Simulation summary

[r²SCAN] B2 zirconium cobalt: depth of absorption at 30.4 nm by TDDFT = 8.7 nm, depth of absorption at 58.4 nm by TDDFT = 16.8 nm, reflectance at 30.4 nm by TDDFT = 2.55 %, reflectance at 58.4 nm by TDDFT = 4.5 %